DFT results

At the PET-OMat-S (machine-learned potential) level, Cu5NiAl2 (space group Pn-3m) shows a conventional cell volume (Z = 2) of 194.8 Å³.